Calculated properties

tetragonal Co2 Cr1 N1 Pt1 [P4/mmm]
functional: BEEF-vdW
remark: doubtful
volume of the unit cell (5 atoms): 57.11 Å³
volume per atom: 11.42 Å³

tetragonal Na1 P1 Pd1 S4 [I4/mcm]
functional: MACE-MPA-0 (machine-learned potential)
volume of the unit cell (28 atoms): 687.3 Å³

tetragonal Mo3 Nb5 [P4/mmm]
functional: DFT-r2SCAN
volume of the unit cell (Z = 1): 136.2 Å³

L10 IrMn
functional: DFT-PBE
volume of the unit cell (Z = 1): 26.50 Å³

cubic Ca1 K1 Nb1 O6 W1 [F-43m]
functional: DFT (LDA)
volume of the unit cell: 482.6 Å³
number of formula units Z: 4

trigonal Mn11 Nb4 V3 [P-3m1]
functional: DFT-r2SCAN
volume of the unit cell (Z = 1): 252.5 Å³

SrCa2Sn4 [C2/c]
functional: DFT-r2SCAN
volume of the unit cell (Z = 4): 856.0 Å³

tetragonal Rh1 V1 [P4/mmm]
functional: r2SCAN+SOC
volume of the unit cell: 26.80 Å³
number of formula units Z: 1

trigonal Al1 As2 B1 [P-3m1]
functional: PBE+D3(BJ)
volume of the unit cell (8 atoms): 140.4 Å³
volume per atom: 17.55 Å³

cubic Cu3 S4 Ti1 [P-43m]
functional: r2SCAN+rVV10
volume of the unit cell: 157.1 Å³
number of atoms in the cell: 8

Co2PtNi [P4/mmm]
functional: DFT-PBEsol
volume of the unit cell (Z = 1): 46.82 Å³

tetragonal Ga1 Na1 S2 [I-42d]
functional: r2SCAN+rVV10
volume of the unit cell (Z = 4): 355.4 Å³